{"formula": "La2RhSn3", "sg": "Cm", "xc": "r²SCAN", "interband ε2 (3 eV)": 13, "interband ε2 (5 eV)": 7.4}
{"formula": "CaZn2Ga3", "sg": "Immm", "xc": "r²SCAN", "interband ε2 (0.5 eV)": 93, "interband ε2 (0.75 eV)": 68, "interband ε2 (1 eV)": 57, "interband ε2 (1.25 eV)": 50, "interband ε2 (1.5 eV)": 37, "interband ε2 (2 eV)": 26}